Formula; Symmetry; Functional; Result
MgMnO(BO3); P21/c; r²SCAN+U+rVV10; formation enthalpy -2.6 eV atom⁻¹
HgCdTe2; P-4m2; PET-OMAD-S (machine-learned potential); "G_Hill 11.12 GPa; VRH Young's modulus 30.48 GPa; C11 58.19 GPa; C12 24.04 GPa; C13 35.16 GPa; C33 46.71 GPa"
Au1 O2 Sc1; #194; PET-OMat-S (machine-learned potential); atomic volume 14 Å3/atom
Ca2 Ir1 O6 Tl1; #12; r²SCAN; formation enthalpy -1.8 eV atom⁻¹
double perovskite Ba₂MgTeO₆; -; r²SCAN+rVV10; "self-trapping energy of the hole polaron 0.31 eV; self-trapped hole level depth 1.33 eV"
Al1 Cu1 P4; #76; r²SCAN; "volumetric mass density 3.13 g/cm^3; ΔE vs. competing phases 19 meV per atom; cohesive energy 3.84 eV atom⁻¹"
t-lanthanum vanadate; -; r²SCAN; "volumetric mass density 4.62 g/cm^3; cohesive energy 6.61 eV atom⁻¹"
Ca2 Ir3 Li1; #166; r²SCAN; "volumetric mass density 10.30 g/cm^3; cohesive energy 4.97 eV atom⁻¹; total density of states (TDOS) at E_F 0.45 per eV per atom"